[RPA@r²SCAN] cubic perovskite GaLaO3: ΔE_f = -2.91 eV/atom
[DFT (r2SCAN)] hexagonal EuPt4B (europium platinum boride) (P6/mmm, hexagonal): mean net atomic charge of Eu from Bader analysis = 1.52 e, mean net atomic charge of Pt from Bader analysis = -0.46 e, mean net atomic charge of B from Bader analysis = 0.34 e
[DFT (r2SCAN)] Ca4Au5Ga3 (Cm): elastic constant C44 = 27.3 GPa, elastic constant C55 = 28.7 GPa, elastic constant C66 = 25.4 GPa, elastic constant C15 = -6.0 GPa, elastic constant C25 = -14.8 GPa, elastic constant C35 = -6.1 GPa
[DFT (r2SCAN)] rhombohedral BaCa2YAu4 intermetallic (R-3m, rhombohedral): intraband plasma frequency = 3.92 eV, root-mean-square Fermi velocity = 4.99 ×10⁵ m/s, ρ·λ = 17.2 ×10⁻¹⁶ Ω m², smallest principal plasma frequency = 2.66 eV, largest principal plasma frequency = 4.41 eV, resistivity–mean free path product along the best axis = 13.6 ×10⁻¹⁶ Ω m²
[DFT (r2SCAN)] Hf4AuPN2 (P-6m2): Fermi-level DOS including spin-orbit effects = 0.26 per eV per atom
[DFT (r2SCAN)] (001)-oriented monoclinic CaNbO8P2 surface (C2/m, monoclinic), outermost layer a half layer of Ca, subsurface O: Ca surface-atom displacement along the outward normal, referenced to the slab center = -0.35 Å
[vdW-DF-cx] (110)-oriented tetragonal ordered CdS0.5Se0.5 surface (I-42d, tetragonal), 8.4 Å thick layer: CBM depth below vacuum = 4.23 eV
[r²SCAN+U] double perovskite Ca2FeO6W: hole effective mass along b = 2.8 m_e
[DFT (PBEsol)] monoclinic NiCu intermetallic (C2/m, monoclinic), (001) face, 12.7 Å thick layer: E_surf = 2.16 J/m^2
[r²SCAN+U] monoclinic CrO7P2Tl (P21/c, monoclinic): one-dimensional r.m.s. amplitude of vibration of thallium atoms at 0 K = 0.043 Å, one-dimensional r.m.s. amplitude of vibration of chromium atoms at 0 K = 0.037 Å, one-dimensional r.m.s. amplitude of vibration of phosphorus atoms at 0 K = 0.039 Å, one-dimensional r.m.s. amplitude of vibration of oxygen atoms at 0 K = 0.059 Å
[hybrid DFT (HSE06)] orthorhombic Er2O4SSi (Cmce, orthorhombic) (remark: 4f levels left out): calculated minimum direct energy gap = 3.88 eV
[hybrid DFT (HSE06)] BaGd2O4 (Pnma): site magnetic moment (max.) = 6.87 μB, net magnetization = 0.00 T, energy gain of the FM state over the most stable alternative spin configuration = -2 meV per magnetic atom
[DFT (r2SCAN)] cubic HfNbMnCo intermetallic (F-43m, cubic): ΔE_f = -0.11 eV/atom
[DFT (r2SCAN)] Sr2CuO2Br (R-3m): position of the strongest Raman peak = 315 cm^-1, % of total integrated Raman intensity in the dominant peak = 78, Raman efficiency dS/dΩ of the most intense line = 77 ×10⁻⁹ per cm per sr, Raman scattering efficiency dS/dΩ summed over all modes = 99 ×10⁻⁹ per cm per sr, average electronic permittivity ε_el = 3.61
[DFT (r2SCAN)] Hf3AlC2 MAX phase (P63/mmc): shear modulus G = 131 GPa, Young's modulus = 311 GPa, lateral contraction ratio ν = 0.19, crystal density = 10.6 g/cm^3, bulk modulus = 164 GPa, universal anisotropy index A^U = 0.04; vs experimental value: density 10.65 g/cm³ (theoretical density from lattice parameters)
[DFT-LDA] CuAu-ordered CuInS2 (P-4m2, tetragonal), (110) plane strained biaxially by +3%, remaining dimensions unchanged: lowest Γ-point phonon frequency excluding acoustic modes (imaginary reported as negative) = 68.86 cm^-1
[DFT (r2SCAN)] orthorhombic IO8Sc2Y (Cmmm, orthorhombic): effective electron mass in the a direction = 0.55 m_e, electron m* (∥ b) = 0.83 m_e, electron m* (∥ c) = 1.4 m_e
[hybrid DFT (HSE06)] Co5O8 (C2): magnitude of the largest Co magnetic moment within atomic spheres = 2.48 μB
[DFT (r2SCAN)] a-In0.1429Ga0.1429Zn0.1429O0.5714, cadmium dopant on a zinc site, site-averaged, E_F at VBM, referenced to hcp Cd and hcp Zn (remark: the same calculation in HSE06 failed its lab check; a learned potential made the glass): formation energy of the defect with charge +1 = 1.07 eV, formation energy of the defect with charge 0 = 1.01 eV
[r²SCAN+U, with HSE06's ε∞] orthorhombic AlMnO5Si (Pnnm, orthorhombic): static dielectric constant = 7.1
[r²SCAN shifted to the HSE06 gap] tetragonal Sr2PdTiO6 (strontium palladium titanium oxide) (I4/m, tetragonal): n(E ⊥ c) at 589 nm = 2.76, index of refraction for c-polarized light (589 nm) = 2.70
[DFT (r2SCAN)] tetragonal La5Ni2Sb (lanthanum nickel antimonide) (I4/mcm, tetragonal): Ni local moment = 0.13 μB
[DFT (r2SCAN)] Al4Ge3O12 (I222): shear modulus G = 112 GPa, Young's modulus = 277 GPa
[r²SCAN+rVV10 shifted to the HSE06 gap] triclinic C20H22F6S2Sb (P-1, triclinic): refractive index in the long-wavelength limit = 1.83, ε_inf = 3.34, index of refraction n for 589 nm light = 2.05, long-wavelength birefringence = 0.537